First-principles data

orthorhombic Cr2Pd2AgAu3 (space group Fmmm, #69)
functional: LDA
remark: doubtful: it includes the strain energy of another functional's geometry
energy of mixing from CrPdAu2 and CrPdAg2 in the P4/mmm structure: -9.910 meV/atom